crystal  space group  system  method  remark  result
potassium cyanamide  C2/m, #12  electron transport  HSE06 with spin–orbit coupling  -  highest power factor over relaxation time (300 K) 3.6 ×10¹⁰ W/(m K² s); highest power factor over relaxation time (600 K) 9.9 ×10¹⁰ W/(m K² s); highest power factor over relaxation time (900 K) 18 ×10¹⁰ W/(m K² s)
Ag2HgGeTe3S  Cm  electrons  HSE06 with spin–orbit coupling  -  highest power factor over relaxation time (with a coefficient of at least 100 microvolt per K, 300 K) 2.7 ×10¹⁰ W/(m K² s); highest power factor over relaxation time (with a coefficient of at least 100 microvolt per K, 600 K) 19 ×10¹⁰ W/(m K² s)
lithium arsenide  P6$_{3}$/mmc, #194  holes  HSE06 with spin–orbit coupling  -  highest power factor over relaxation time (300 K) 6.8 ×10¹⁰ W/(m K² s); highest power factor over relaxation time (600 K) 23 ×10¹⁰ W/(m K² s); highest power factor over relaxation time (900 K) 44 ×10¹⁰ W/(m K² s)
Ba$_{2}$YInS$_{5}$  Cmc2$_{1}$, #36  electron transport  r2SCAN with spin–orbit coupling  -  highest power factor over relaxation time (300 K) 3.1 ×10¹⁰ W/(m K² s); highest power factor over relaxation time (600 K) 11 ×10¹⁰ W/(m K² s); highest power factor over relaxation time (900 K) 20 ×10¹⁰ W/(m K² s)
CaSnO3  Imma  electrons  HSE06 with spin–orbit coupling  -  highest power factor over relaxation time (300 K) 2.5 ×10¹⁰ W/(m K² s); highest power factor over relaxation time (600 K) 7.0 ×10¹⁰ W/(m K² s); highest power factor over relaxation time (900 K) 13 ×10¹⁰ W/(m K² s)
K$_{2}$PdH$_{4}$  I4/mmm, #139  electron transport  r2SCAN with spin–orbit coupling  -  highest power factor over relaxation time (300 K) 10 ×10¹⁰ W/(m K² s); highest power factor over relaxation time (600 K) 32 ×10¹⁰ W/(m K² s); highest power factor over relaxation time (900 K) 56 ×10¹⁰ W/(m K² s)
ZnIn$_{2}$SeS$_{3}$  P2/m, #10  holes  r2SCAN with spin–orbit coupling  -  highest power factor over relaxation time (300 K) 7.0 ×10¹⁰ W/(m K² s); highest power factor over relaxation time (600 K) 19 ×10¹⁰ W/(m K² s); highest power factor over relaxation time (900 K) 30 ×10¹⁰ W/(m K² s)
hambergite (Be$_{2}$(BO$_{3}$)(OH))  -  holes  HSE06 with spin–orbit coupling  -  highest power factor over relaxation time (300 K) 6.7 ×10¹⁰ W/(m K² s); highest power factor over relaxation time (600 K) 11 ×10¹⁰ W/(m K² s); highest power factor over relaxation time (900 K) 13 ×10¹⁰ W/(m K² s)
distrontium cerate  Pbam, #55  holes  r2SCAN with spin–orbit coupling  -  highest power factor over relaxation time (300 K) 5.8 ×10¹⁰ W/(m K² s); highest power factor over relaxation time (600 K) 7.9 ×10¹⁰ W/(m K² s); highest power factor over relaxation time (900 K) 7.4 ×10¹⁰ W/(m K² s)
YSc$_{3}$O$_{6}$  Ia-3, #206  holes  r2SCAN with spin–orbit coupling  -  highest power factor over relaxation time (300 K) 18 ×10¹⁰ W/(m K² s); highest power factor over relaxation time (600 K) 29 ×10¹⁰ W/(m K² s); highest power factor over relaxation time (900 K) 32 ×10¹⁰ W/(m K² s)
Na2PdH2  I4/mmm  holes  r2SCAN with spin–orbit coupling  The undoped crystal's own electrons and holes change the coefficient by 10 μV/K or more up to 10²⁰ per cm³ at 300 K, up to 10²¹ at 600 K and up to 10²¹ at 900 K, and the second set's often at heavier doping and lower temperature too. Those values, of which some even have their sign reversed, hang on the overlap, and on giving electrons and holes the same relaxation time. r2SCAN can close a real gap. HSE06 gives these bands no gap  highest power factor over relaxation time (300 K) 0.93 ×10¹⁰ W/(m K² s); highest power factor over relaxation time (600 K) 2.0 ×10¹⁰ W/(m K² s); highest power factor over relaxation time (900 K) 2.0 ×10¹⁰ W/(m K² s)
KScH$_{2}$As$_{2}$O$_{8}$  C2/c, #15  holes  r2SCAN with spin–orbit coupling  The holes are so heavy that they may hop rather than move in bands, which the calculation assumes  highest power factor over relaxation time (300 K) 4.4 ×10¹⁰ W/(m K² s); highest power factor over relaxation time (600 K) 6.4 ×10¹⁰ W/(m K² s); highest power factor over relaxation time (900 K) 7.3 ×10¹⁰ W/(m K² s)